Simulation summary

When CrFHoO4 (C2/m) is calculated with DFT-r2SCAN, the Cr–O nearest-neighbor distance is 1.61 Å and the Ho–F nearest-neighbor distance is 2.16 Å. We ran DFT-r2SCAN on Ga2Sr3Zn4 (C2/m) and found that its Zn–Ga nearest-neighbor distance is 2.58 Å, its Sr–Zn nearest-neighbor distance is 3.31 Å and its Sr–Ga nearest-neighbor distance is 3.32 Å. When hexagonal close-packed elemental lithium is calculated with DFT-r2SCAN, the distance between nearest lithium atoms is 3.09 Å. We ran DFT-r2SCAN on In2LaNi9 (P4/mbm) and found that its distance between nearest nickel atoms is 2.37 Å, its Ni–In nearest-neighbor distance is 2.65 Å and its La–Ni nearest-neighbor distance is 3.05 Å. When AsS3Tl3 (R3m) is calculated with r2SCAN+rVV10, the As–S nearest-neighbor distance is 2.26 Å and the Tl–S nearest-neighbor distance is 3.04 Å. When Ag2As3Se6 (C2/m) is calculated with DFT-r2SCAN, the As–Se nearest-neighbor distance is 2.64 Å and the Ag–Se nearest-neighbor distance is 2.75 Å. When Br5Na2Pu (Cmcm) is calculated with r2SCAN+U, the Pu–Br nearest-neighbor distance is 2.80 Å and the Na–Br nearest-neighbor distance is 2.90 Å. When CaAg2F8 (P4/mcc) is calculated with DFT-r2SCAN, the Ag–F nearest-neighbor distance is 1.92 Å and the Ca–F nearest-neighbor distance is 2.35 Å. When GeRuSiY2 (C2/m) is calculated with DFT-r2SCAN, the Ru–Si nearest-neighbor distance is 2.38 Å, the Ru–Ge nearest-neighbor distance is 2.65 Å, the Y–Ge nearest-neighbor distance is 2.92 Å and the Y–Si nearest-neighbor distance is 2.92 Å. We ran DFT-r2SCAN on Co6MgZr5 (Immm) and found that its Zr–Co nearest-neighbor distance is 2.70 Å and its Mg–Co nearest-neighbor distance is 2.81 Å. We ran r2SCAN+U on Li5Mn2Ni3O10 (P-1) and found that its Mn–O nearest-neighbor distance is 1.85 Å, its Ni–O nearest-neighbor distance is 1.92 Å and its Li–O nearest-neighbor distance is 1.99 Å. We ran DFT-r2SCAN on Pd2ScY2 (P4/mbm) and found that its distance between nearest palladium atoms is 2.85 Å, its Y–Pd nearest-neighbor distance is 2.91 Å and its Sc–Pd nearest-neighbor distance is 2.92 Å. When GaPt3Sr2Zn4 (P-4m2) is calculated with DFT-r2SCAN, the Pt–Zn nearest-neighbor distance is 2.54 Å, the Zn–Ga nearest-neighbor distance is 2.58 Å and the Sr–Pt nearest-neighbor distance is 3.25 Å. When Al2S3 (C2/m) is calculated with DFT-r2SCAN, the Al–S nearest-neighbor distance is 2.23 Å. We ran r2SCAN+U on Cs4Np3O12Rb (I4/mmm) and found that its Np–O nearest-neighbor distance is 1.83 Å, its Rb–O nearest-neighbor distance is 2.65 Å and its Cs–O nearest-neighbor distance is 3.18 Å. When Sc3AgC (Pm-3m) is calculated with DFT-r2SCAN, the Sc–C nearest-neighbor distance is 2.26 Å and the Sc–Ag nearest-neighbor distance is 3.19 Å. When H8MnN4S4Sb2 (C2/c) is calculated with r2SCAN+rVV10, the N–H nearest-neighbor distance is 1.02 Å, the Mn–N nearest-neighbor distance is 2.25 Å, the H–S nearest-neighbor distance is 2.40 Å and the Sb–S nearest-neighbor distance is 2.42 Å. We ran DFT-r2SCAN on Al2ScY (P4/mmm) and found that its Sc–Al nearest-neighbor distance is 3.03 Å and its Y–Al nearest-neighbor distance is 3.03 Å. We ran DFT-r2SCAN on FeAl2Se3S (P1) and found that its Al–S nearest-neighbor distance is 2.27 Å, its Fe–S nearest-neighbor distance is 2.35 Å and its Al–Se nearest-neighbor distance is 2.39 Å. When N4Pa2Sr (Cmcm) is calculated with DFT-r2SCAN, the Pa–N nearest-neighbor distance is 2.17 Å and the Sr–N nearest-neighbor distance is 2.57 Å. We ran DFT-r2SCAN on YAg6Al4 (P-6m2) and found that its Ag–Al nearest-neighbor distance is 2.56 Å and its Y–Al nearest-neighbor distance is 3.31 Å. When C3Ca3Cl2 (Cmcm) is calculated with DFT-r2SCAN, the distance between nearest carbon atoms is 1.33 Å, the Ca–C nearest-neighbor distance is 2.48 Å and the Ca–Cl nearest-neighbor distance is 2.76 Å. When AuFeSb4 (P2/m) is calculated with DFT-r2SCAN, the Fe–Sb nearest-neighbor distance is 2.52 Å and the Au–Sb nearest-neighbor distance is 2.78 Å. We ran DFT-r2SCAN on La2MgSn9 (P4/mmm) and found that its Mg–Sn nearest-neighbor distance is 3.24 Å, its distance between nearest tin atoms is 3.24 Å and its La–Sn nearest-neighbor distance is 3.35 Å. We ran DFT-r2SCAN on InIr2Ti (I4/mmm) and found that its Ir–In nearest-neighbor distance is 2.75 Å and its Ir–Ti nearest-neighbor distance is 2.75 Å. When As2Mg2O8Ra (R-3) is calculated with DFT-r2SCAN, the As–O nearest-neighbor distance is 1.66 Å, the Mg–O nearest-neighbor distance is 2.06 Å and the Ra–O nearest-neighbor distance is 2.97 Å. When CuInSe2 (copper indium selenide) (P3m1) is calculated with r2SCAN+rVV10, the Cu–Se nearest-neighbor distance is 2.40 Å and the In–Se nearest-neighbor distance is 2.53 Å. We ran DFT-r2SCAN on AuRhTa2 (I4/mmm) and found that its Rh–Au nearest-neighbor distance is 2.81 Å and its distance between nearest tantalum atoms is 2.81 Å. We ran DFT-r2SCAN on Al4HfSc5 (P4/mmm) and found that its Sc–Al nearest-neighbor distance is 2.92 Å and its Sc–Hf nearest-neighbor distance is 3.14 Å. We ran DFT-r2SCAN on CaAg2Al (Pnma) and found that its Ag–Al nearest-neighbor distance is 2.63 Å and its Ca–Ag nearest-neighbor distance is 3.15 Å. When Pb2Rb3Se6U (C2/m) is calculated with r2SCAN+rVV10, the U–Se nearest-neighbor distance is 2.78 Å, the Pb–Se nearest-neighbor distance is 3.07 Å and the Rb–Se nearest-neighbor distance is 3.36 Å. We ran DFT-r2SCAN on Al3CuPd2Y3 (P-62m) and found that its Cu–Al nearest-neighbor distance is 2.59 Å, its Pd–Al nearest-neighbor distance is 2.80 Å and its Y–Cu nearest-neighbor distance is 2.92 Å.